Calculated properties

Formula & Symmetry & Theory & Result \\
\hline
LiAg7Cd4Si4S16 & P1 & r2SCANh & cell volume (Z = 1) 705.6 Å³ \\
hafnium titanate (HfTiO4) & #30 & RPBE & unit cell volume (12 atoms) 141.7 Å³ \\
MgZr2As3Cl & #123 & MACE-MPA-0 (machine-learned potential) & conventional cell volume (Z = 1) 156.3 Å³; volume per atom 22.33 Å³ \\
Hf4PtCu & P4/mmm & HSE06 & conventional cell volume 115.7 Å³; number of atoms in the cell 6 \\
dinickel diphosphate (Ni2P2O7) & #43 & r2SCAN+U & unit cell volume 940.7 Å³; number of atoms in the cell 88 \\
CaLaAg2O4 & #123 & PBEsol & cell volume V 112.7 Å³; number of atoms in the cell 8 \\
Ni3PdO4 & #65 & r2SCAN & unit-cell volume (16 atoms) 154.4 Å³ \\
C18H16Cl2N4Pd & #2 & rVV10 & cell volume V (41 atoms) 421.6 Å³ \\
NiPu2ZrS5 & #36 & r2SCAN & volume of the conventional unit cell (36 atoms) 704.9 Å³; volume per atom 19.58 Å³ \\
Cs2ZnSnTe2Se2 & #5 & HSE06 & unit cell volume (16 atoms) 587.4 Å³ \\
wurtzite indium monoantimonide & - & PET-OMAD-S (machine-learned potential) & unit cell volume 138.4 Å³; number of formula units Z 2; volume per atom 34.60 Å³ \\
Ba2GdInTe5 & #36 & PBEsol & conventional cell volume (Z = 4) 1264 Å³; volume per atom 35.11 Å³ \\